- α-quartz-type boron arsenate, conduction electrons: r2SCAN+SOC absolute Seebeck coefficient S(T = 900 K) at doping level N = 1e+18 cm⁻³ -576 uV/K, absolute Seebeck coefficient S(T = 900 K) at doping level N = 1e+19 cm⁻³ -379 uV/K, absolute Seebeck coefficient S(T = 900 K) at doping level N = 1e+20 cm⁻³ -191 uV/K
- AgMg2InSe4 (I-42m), holes: HSE06+SOC absolute Seebeck coefficient S(T = 900 K) at doping level N = 1e+18 cm⁻³ 749 uV/K, absolute Seebeck coefficient S(T = 900 K) at doping level N = 1e+19 cm⁻³ 551 uV/K, absolute Seebeck coefficient S(T = 900 K) at doping level N = 1e+20 cm⁻³ 355 uV/K, absolute Seebeck coefficient S(T = 900 K) at doping level N = 1e+21 cm⁻³ 176 uV/K
- ZrTeO5 (C2/c), conduction electrons: r2SCAN+SOC absolute Seebeck coefficient S(T = 900 K) at doping level N = 1e+18 cm⁻³ -574 uV/K, absolute Seebeck coefficient S(T = 900 K) at doping level N = 1e+19 cm⁻³ -377 uV/K, absolute Seebeck coefficient S(T = 900 K) at doping level N = 1e+20 cm⁻³ -191 uV/K, absolute Seebeck coefficient S(T = 900 K) at doping level N = 1e+21 cm⁻³ -72 uV/K
- BaBi6O4(PO4)4 (P-1), conduction electrons: r2SCAN+SOC absolute Seebeck coefficient S(T = 900 K) at doping level N = 1e+18 cm⁻³ -754 uV/K, absolute Seebeck coefficient S(T = 900 K) at doping level N = 1e+19 cm⁻³ -556 uV/K, absolute Seebeck coefficient S(T = 900 K) at doping level N = 1e+20 cm⁻³ -356 uV/K, absolute Seebeck coefficient S(T = 900 K) at doping level N = 1e+21 cm⁻³ -153 uV/K